Calculated properties

According to r2SCAN meta-GGA, hexagonal calcium hydroxychloride [P63mc] has an energy above hull of 0.0 meV/atom, a cohesive energy of 4.49 eV/atom and a density of 2.42 g/cm³.
At the r²SCAN+rVV10 level, SiN1.083 glass (2.982 g/cc) (remark: a learned potential made the glass) shows a Cahill-Pohl minimum thermal conductivity at 300 K of 1.5 W/(m K), a Cahill-Pohl minimum thermal conductivity at high temperature of 2.3 W/(m K), a longitudinal speed of sound of 9.91 km/s and a transverse speed of sound of 5.79 km/s.
According to r²SCAN+rVV10, the Sn(100)/Ge2Sb2Te5(0001) interface (remark: this method failed a lab check: work of separation) has a work of separation of 0.447 J/m².
According to r2SCAN meta-GGA, Fr2GdF6 [P-62m] has a site moments (Gd) of 6.86 μB.
At the r2SCAN meta-GGA level, Li3NdSb2 [P-3m1] shows a mean Bader basin volume (Li) of 3.9 Å³, a mean Bader basin volume (Nd) of 22.4 Å³ and a mean Bader basin volume (Sb) of 50.1 Å³.
According to HSE06 hybrid DFT, TiNi2In [P4/mmm] has a calculated band gap of 0.00 eV.
At the r2SCAN meta-GGA level, hexagonal Sc3PdPtIn3 [P-6] shows a permittivity at 633 nm (ε1) of -6.0 and a permittivity at 633 nm (ε2) of 18.
According to r²SCAN+rVV10, monoclinic trichlorosulfonium tetrachloroaluminate [Pc] has an electron mass (along b) of 17 m_e, an electron mass (at 3° from [101]) of 20 m_e and an electron mass (at 21° from a) of 21 m_e.